r²SCAN with HSE06 band edges predicts that N_S in CuMg2GaS4 (No. 121) (remark: further charges may be stable) has an ε(0/-1) − Ev of 1.04 eV and an Ec − ε(0/-1) of 1.92 eV.
DFT-HSE06 gives F_O in CsScMo2O8 (No. 164) (site 2d at 1/3 2/3 0.06) an ε(+1/0) − Ev of 3.88 eV and an Ec − ε(+1/0) of 1.33 eV.
r²SCAN+rVV10 with HSE06 band edges gives La_W in 2H-WSe2 (No. 194) (remark: further charges may be stable) an ε(0/-1) − Ev of 0.42 eV, an Ec − ε(0/-1) of 1.08 eV, an ε(-1/-2) − Ev of 0.83 eV and an Ec − ε(-1/-2) of 0.67 eV.
DFT-HSE06 predicts that interstitial O in cotunnite HfO2 (Pnma) (remark: further charges may be stable) has an ε(+2/0) − Ev of 0.70 eV, an Ec − ε(+2/0) of 4.28 eV, an ε(0/-2) − Ev of 3.40 eV and an Ec − ε(0/-2) of 1.58 eV.
r²SCAN+rVV10 with HSE06 band edges predicts that V_Sb in cubic CsK2Sb has an ε(+2/+1) − Ev of 0.55 eV, an Ec − ε(+2/+1) of 1.22 eV, an ε(+1/0) − Ev of 1.76 eV and an Ec − ε(+1/0) of 0.01 eV.
r²SCAN+rVV10 with HSE06 band edges gives F_Se in příbramite (CuSbSe2) (No. 62) (site 4c at 0.38 0.25 0.6) an ε(+1/-1) − Ev of 0.78 eV and an Ec − ε(+1/-1) of 0.43 eV.
DFT-HSE06 predicts that Mg on Ga's site in Ba2MgGa2P4 (C2/m) has an ε(+1/-1) − Ev of 0.59 eV and an Ec − ε(+1/-1) of 0.33 eV.
r²SCAN with HSE06 band edges gives N_Si in γ-Si3N4 (site 8a at 0.12 0.12 0.12) (remark: further charges may be stable) an ε(-2/-3) − Ev of 4.67 eV and an Ec − ε(-2/-3) of 0.08 eV.
DFT-HSE06 predicts that S on F's site in AlF3 (Cmcm) (site 16h at 0.18 0.11 0.53) (remark: further charges may be stable) has an ε(+3/+2) − Ev of 1.29 eV, an Ec − ε(+3/+2) of 8.97 eV, an ε(+2/+1) − Ev of 2.61 eV, an Ec − ε(+2/+1) of 7.65 eV, an ε(+1/0) − Ev of 3.47 eV and an Ec − ε(+1/0) of 6.78 eV.
DFT-HSE06 gives Nd_Ca in Ca2MgAs2 (No. 36) (site 4a at 0 0.2 0.34) (remark: 4f levels left out) an ε(+1/0) − Ev of 1.87 eV and an Ec − ε(+1/0) of 0.02 eV.
DFT-HSE06 gives Al_Zr in NZP-type RbZr2(PO4)3 (remark: further charges may be stable) an ε(0/-1) − Ev of 0.86 eV and an Ec − ε(0/-1) of 5.47 eV.
DD-RSH-CAM gives O vacancy in Hf3O3N2 (Cm) (site 2a at 0.81 0 0.32) (remark: further charges may be stable) an ε(+2/+1) − Ev of 2.72 eV, an Ec − ε(+2/+1) of 2.51 eV, an ε(+1/0) − Ev of 3.45 eV and an Ec − ε(+1/0) of 1.78 eV.
DD-RSH-CAM gives Li_Mg in zinc-blende MgSe (No. 216) (remark: further charges may be stable) an ε(+1/0) − Ev of 1.18 eV, an Ec − ε(+1/0) of 3.44 eV, an ε(0/-1) − Ev of 1.26 eV and an Ec − ε(0/-1) of 3.36 eV.
r²SCAN+rVV10 with HSE06 band edges predicts that P_S in CdS (No. 186) (site 2b at 1/3 2/3 0.96) has an ε(+2/+1) − Ev of 0.17 eV, an Ec − ε(+2/+1) of 2.00 eV, an ε(0/-1) − Ev of 1.03 eV and an Ec − ε(0/-1) of 1.14 eV.
DFT-HSE06 predicts that Si vacancy in high-temperature clinoenstatite (MgSiO3) (C2/c) (remark: further charges may be stable) has an ε(+2/+1) − Ev of 0.47 eV, an Ec − ε(+2/+1) of 6.11 eV, an ε(+1/0) − Ev of 1.19 eV, an Ec − ε(+1/0) of 5.39 eV, an ε(0/-4) − Ev of 3.04 eV and an Ec − ε(0/-4) of 3.54 eV.
DFT-HSE06 gives H_i in Mg2CdZnS4 (No. 121) an ε(+1/-1) − Ev of 2.40 eV and an Ec − ε(+1/-1) of 1.06 eV.
DD-RSH-CAM predicts that Ag vacancy in AgCuHgSiS4 (I-4) has an ε(0/-1) − Ev of 0.06 eV and an Ec − ε(0/-1) of 1.84 eV.
DD-RSH-CAM predicts that Si_B in Cu2AlBS4 (No. 82) has an ε(+1/-1) − Ev of 2.85 eV and an Ec − ε(+1/-1) of 0.72 eV.
DFT-r2SCAN predicts that the (Zn_Al–O_N) defect complex in 2H-AlN (remark: at or just beyond a band edge in HSE06) has an ε(0/-2) − Ev of 5.03 eV.
DD-RSH-CAM gives V_Sb in double perovskite Ba2DySbO6 (remark: 4f levels left out) an ε(+3/+2) − Ev of 2.38 eV, an Ec − ε(+3/+2) of 4.69 eV, an ε(-1/-4) − Ev of 3.26 eV, an Ec − ε(-1/-4) of 3.81 eV, an ε(-4/-5) − Ev of 3.32 eV and an Ec − ε(-4/-5) of 3.75 eV.
r²SCAN with HSE06 band edges predicts that F on O's site in orthorhombic SrSnO3 (Pnma) (site 4c at 0.49 0.25 0.57) (remark: further charges may be stable) has an ε(+1/0) − Ev of 3.51 eV and an Ec − ε(+1/0) of 0.02 eV.
DFT-HSE06 gives As vacancy in InGaAs2 (I-42d) an ε(+1/0) − Ev of 0.86 eV and an Ec − ε(+1/0) of 0.00 eV.
r²SCAN+rVV10 with HSE06 band edges gives interstitial O in β-PbO (Pbcm) an ε(+2/0) − Ev of 0.65 eV, an Ec − ε(+2/0) of 2.31 eV, an ε(0/-2) − Ev of 1.76 eV and an Ec − ε(0/-2) of 1.19 eV.
r²SCAN+rVV10 with HSE06 band edges gives F_O in PtO2N2 (No. 166) an ε(+1/0) − Ev of 1.41 eV, an Ec − ε(+1/0) of 1.94 eV, an ε(0/-1) − Ev of 2.61 eV and an Ec − ε(0/-1) of 0.74 eV.
DFT-HSE06 predicts that Li on Mg's site in Mg2CdZn2Te5 (I-4m2) (remark: further charges may be stable) has an ε(0/-1) − Ev of 0.12 eV and an Ec − ε(0/-1) of 2.21 eV.
r²SCAN with HSE06 band edges predicts that V_Si in Ag10Si3S11 (No. 2) (site 2i at 0.19 0.18 0.06) has an ε(+2/0) − Ev of 0.45 eV and an Ec − ε(+2/0) of 1.56 eV.
DFT-HSE06 gives Te_Sb in schafarzikite-type MgSb2O4 an ε(+1/0) − Ev of 2.69 eV, an Ec − ε(+1/0) of 0.73 eV, an ε(0/-1) − Ev of 2.74 eV, an Ec − ε(0/-1) of 0.69 eV, an ε(-1/-3) − Ev of 3.34 eV and an Ec − ε(-1/-3) of 0.08 eV.
DFT-HSE06 predicts that K_Ba in hexagonal perovskite Ba5Ta4O15 (site 1a at 0 0 0) (remark: further charges may be stable) has an ε(0/-1) − Ev of 0.57 eV and an Ec − ε(0/-1) of 3.96 eV.
r²SCAN with HSE06 band edges predicts that Sb on Ge's site in Mg2GeSe4 (Pnma) has an ε(+1/0) − Ev of 1.46 eV, an Ec − ε(+1/0) of 0.97 eV, an ε(0/-1) − Ev of 1.78 eV and an Ec − ε(0/-1) of 0.64 eV.
r²SCAN with HSE06 band edges gives F_Se in YScO2Se (No. 11) an ε(+1/0) − Ev of 2.58 eV and an Ec − ε(+1/0) of 0.67 eV.
DFT-HSE06 predicts that H_i in LiC2O2 (No. 12) has an ε(+1/-1) − Ev of 2.03 eV and an Ec − ε(+1/-1) of 1.67 eV.
DFT-r2SCAN gives the (Li_i–V_Si) defect complex in α-quartz SiO2 (No. 154) (remark: the atom fills the vacancy; v_Si–Li_i(-3) may not be converged) an ε(-2/-3) − Ev of 4.04 eV.